## Ga₄CuIr (space group P4/mmm, No. 123)
vdW-DF-cx results
cell volume V: 101.2 Å³
number of atoms in the cell: 6

## NbTiCo10 (space group R-3)
PBEsol results
cell volume (hexagonal axes): 402.9 Å³
number of atoms in the cell: 36

## Sn₄Fe₇ (space group P-6m2, No. 187)
r2SCAN results
volume of the unit cell: 173.1 Å³
number of formula units Z: 1
volume per atom: 15.73 Å³

## Zr3TiBi2P2 (space group P3m1)
rev-vdW-DF2 results
unit-cell volume: 170.5 Å³
number of formula units Z: 1

## Ga2TeSSe (space group Cc)
PBEsol results
unit cell volume (Z = 4): 566.1 Å³

## AuNCO (space group Cmcm, No. 63)
vdW-DF3-opt2 results
unit cell volume: 248.9 Å³
number of atoms in the cell: 16
volume per atom: 15.56 Å³

## CaPuB₂O₆ (space group R-3, No. 148)
r2SCAN+U results
volume of the unit cell (hexagonal axes, 30 atoms): 367.5 Å³

## FeCdNaF₆ (space group P321, No. 150)
PBE+U results
volume of the unit cell: 383.7 Å³
number of atoms in the cell: 27

## Al₃Cu₂ (space group P-3m1, No. 164)
rVV10 results
conventional cell volume (Z = 1): 75.90 Å³

## ReMn₂O₆ (space group P4₂/mnm, No. 136)
r2SCAN results
unit-cell volume: 187.2 Å³
number of formula units Z: 2

## ZrThBa₂S₆ (space group P2₁/c, No. 14)
r2SCAN+rVV10 results
unit cell volume (20 atoms): 545.0 Å³

## PbMg₂PBr₃ (space group P4/mmm, No. 123)
PET-OMat-S (machine-learned potential) results
unit cell volume: 191.3 Å³
number of atoms in the cell: 7

## Y3Si2 (space group P4/mbm)
BEEF-vdW results
cell volume: 235.6 Å³
number of formula units Z: 2

## triclinic copper(II) tungstate
PET-OMat-S (machine-learned potential) results
remark: not the ground state
conventional cell volume (Z = 2): 141.8 Å³
volume per atom: 11.82 Å³

## SnSbSe₃ (space group P2₁/m, No. 11)
r2SCAN+rVV10 results
unit cell volume (Z = 2): 267.3 Å³

## Cs2TiClBr5 (space group I4mm)
vdW-DF-cx results
unit-cell volume (Z = 2): 580.3 Å³

## AlB2-type titanium diboride (space group P6/mmm, No. 191)
HSEsol+SOC results
cell volume (3 atoms): 24.80 Å³
volume per atom: 8.267 Å³

## LiRbGe₂Cl₆ (space group C2/c, No. 15)
r2SCAN+rVV10 results
conventional cell volume: 1071 Å³
number of atoms in the cell: 40
volume per atom: 26.78 Å³

## ZrTiO4 (space group P2/c)
rigid-ion Morse (force field) results
unit cell volume (12 atoms): 154.1 Å³

## Rh₆LaGeAs₃ (space group P-6m2, No. 187)
r2SCAN results
unit cell volume: 174.5 Å³
number of atoms in the cell: 11
volume per atom: 15.86 Å³

## AgPdSc₂ (space group P4/mmm, No. 123)
r2SCAN results
unit-cell volume (4 atoms): 75.60 Å³
volume per atom: 18.90 Å³

## C₆H₂₂Br₄N₂Sn (space group P-1, No. 2)
rVV10 results
conventional cell volume (Z = 1): 400.8 Å³

## BiGaPd₂Hf₂ (space group P-4m2, No. 115)
HSE06 results
unit cell volume: 123.1 Å³
number of formula units Z: 1
volume per atom: 20.52 Å³

## Fe₁₂SrCs₂O₂₀ (space group Fm-3, No. 202)
r2SCAN+U results
unit cell volume (Z = 4): 2185 Å³

## Zn₃LaPAs₂ (space group P-6m2, No. 187)
LDA results
unit-cell volume (7 atoms): 187.2 Å³

## PdNiNb (space group Pmmn, No. 59)
r2SCAN results
cell volume: 171.7 Å³
number of atoms in the cell: 12

## Al5P3As2 (space group R3m)
PET-MAD-S 1.6 (machine-learned potential) results
volume of the conventional unit cell (hexagonal axes, 30 atoms): 643.8 Å³

## NbPtSi (space group P63mc)
SCAN+rVV10 results
unit cell volume: 90.82 Å³
number of atoms in the cell: 6

## Na3Sc2RhO6 (space group C2/m)
r2SCAN results
unit cell volume: 269.8 Å³
number of formula units Z: 2

## La4Pd2Ag5 (space group P2/m)
MACE-MPA-0 (machine-learned potential) results
volume of the unit cell: 279.8 Å³
number of formula units Z: 1
volume per atom: 25.44 Å³

## Ga₄AlInPAs₅ (space group Cm, No. 8)
PET-OMat-S (machine-learned potential) results
unit cell volume (24 atoms): 580.3 Å³

## Fe₂AsCl (space group P4mm, No. 99)
PBE+D3(BJ) results
volume of the unit cell: 70.55 Å³
number of formula units Z: 1